compound & space group & functional & remark & total moment μ$_{tot}$ [μB per formula unit] \\
\hline
MoZr$_2$MnB$_8$ & Pmmm, orthorhombic & PBEsol & another spin order may be lower & 3.14 \\
ScRuIn & I4mm & r2SCAN & - & 0.00 \\
TlCaMnCl6 & P-3 & r2SCAN+U+rVV10 & - & 0.00 \\
CoK$_3$Br$_5$ & Pnma, orthorhombic & r2SCAN+U+rVV10 & - & 0.00 \\